Computed values

When monoclinic Sn₂GeSiO₈ [C2/m] is calculated with r2SCAN, the volume of the conventional unit cell is 246.9 Å³ and the number of formula units Z is 2.
We ran r2SCAN on cubic Sc₄C₃ [I4̄3d] and found that its cell volume (Z = 4) is 373.8 Å³ and its volume per atom is 13.35 Å³.
We ran HSE06 on tetragonal Rb₂BiOF₅ [I4mm] and found that its cell volume is 384.2 Å³ and its number of formula units Z is 2.
When triclinic Y₃Fe₂Ru₄ [P1̄] is calculated with r2SCAN, the volume of the conventional unit cell (Z = 2) is 313.0 Å³ and the volume per atom is 17.39 Å³.
We ran MACE-MPA-0 (machine-learned potential) on tetragonal CaYSe₂ [P4/mmm] and found that its unit-cell volume is 99.68 Å³, its number of formula units Z is 1 and its volume per atom is 24.92 Å³.
When SiBi4Se7 [P-3m1] is calculated with r2SCAN+rVV10, the unit cell volume (Z = 1) is 330.1 Å³.
When monoclinic MgB₂F₈ [C2/m] is calculated with HSE06+D3(BJ) (remark: doubtful), the cell volume V (22 atoms) is 258.2 Å³.
We ran MACE-MPA-0 (machine-learned potential) on rhombohedral InAlS₃ [R32] and found that its cell volume V (hexagonal axes) is 601.1 Å³ and its number of atoms in the cell is 30.
We ran EAM (force field) on tetragonal Fe₄CoPt₃ [I4/mmm] and found that its cell volume V is 197.4 Å³, its number of formula units Z is 2 and its volume per atom is 12.34 Å³.
When NaLuS2 [R-3m] is calculated with BEEF-vdW, the conventional cell volume (hexagonal axes) is 265.8 Å³, the number of atoms in the cell is 12 and the volume per atom is 22.15 Å³.
When orthorhombic Ta₂Co₂GeSi [Pmc2₁] is calculated with MACE-MPA-0 (machine-learned potential), the volume of the unit cell is 164.0 Å³, the number of formula units Z is 2 and the volume per atom is 13.67 Å³.
We ran HSE06 on D022 NbAl₃ and found that its unit cell volume (8 atoms) is 125.8 Å³.